[r2SCAN-L] Ga₂Co₂LaB [P4/mmm, tetragonal]: magnetic moment = 1.65 μB per formula unit
[r2SCAN+U+rVV10] ZnMnCl4 [P21/c]: magnetic moment = 0.00 μB per formula unit